Calculated properties

Task: estimate the TM result for KTlZn$_{2}$F$_{6}$ (Fm-3m).
Answer: atomic volume 14 Å^3/atom

Task: estimate the r²SCAN result for Sc$_{4}$NiRu$_{2}$Sn (R-3m).
Answer: unscreened free-carrier plasma energy ħω_p 3.64 eV, minimum principal-axis bare plasma energy ħω_p,min 3.36 eV, position of the lowest plasmon resonance 13.81 eV, solar absorptance of an opaque sample 45 %, visible light transmittance of a 10 nm film 36 % and spectral extent of optical hyperbolicity 0.00 eV

Q: What does r²SCAN give for LaMnFeCrN$_{4}$ (P1)?
A: The ΔH$_{f}$ is -0.8 eV per atom.

Q: What does r²SCAN give for Zr$_{5}$Pb$_{3}$Ge (P6$_{3}$/mcm)?
A: The ρ$_{calc}$ is 9.56 g/cm^3, the formation energy with respect to competing phases is -55 meV atom⁻¹, the cohesive energy is 5.11 eV per atom and the density of states at the Fermi energy is 0.56 per eV per atom.